Calculated properties

According to PET-OMat-S (machine-learned potential), La3PbB in Pm-3m has a unit cell volume of 153.2 Å³ and a number of formula units Z of 1.
According to r2SCAN meta-GGA, NaNi3O5 in P21/m has a unit-cell volume (Z = 2) of 170.3 Å³ and a volume per atom of 9.460 Å³.